Computed values

| Formula | Space group | Functional | Remark | Result |
|---|---|---|---|---|
| NdPO4 | P6222 | DFT (r2SCAN) | 4f moments left out | magnetic moment 0.00 μB per formula unit |
| ThAgTl | P63mc | DFT-PBEsol | - | total spin moment per formula unit 0.00 μB |
| Ba3AgN | Pm-3m | DFT-PBEsol | - | net magnetic moment per formula unit 0.00 μB |
| RuCo4 | I4/m | DFT (r2SCAN) | another spin order may be lower | total magnetic moment 8.44 μB per formula unit |
| CdSnTe2 | I-42d | r2SCAN+rVV10 | - | magnetic moment 0.00 μB per formula unit |
| NaCaTa2N4 | R-3m | r2SCAN+rVV10 | - | net moment 0.00 μB per formula unit |
| Cr2Cu4Al5In3 | C2 | DFT (r2SCAN) | another spin order may be lower | net magnetic moment per formula unit 6.77 μB |
| ZrTe2 | P-3m1 | vdW-DF-cx | - | net magnetic moment 0.00 μB per formula unit |
| Sr24Nb15VO64 | R3m | DFT (r2SCAN) | - | magnetic moment 0.00 μB/formula unit |
| LaFe4Si2 | P4/nmm | DFT (r2SCAN) | - | total spin moment per formula unit 4.70 μB |
| NbSi15B8P8 | C2 | DFT (r2SCAN) | the magnetic order is undecided | magnetic moment 1.00 μB/formula unit |
| SiC | Pnma | hybrid DFT (HSE06) | - | total spin moment per formula unit 0.00 μB |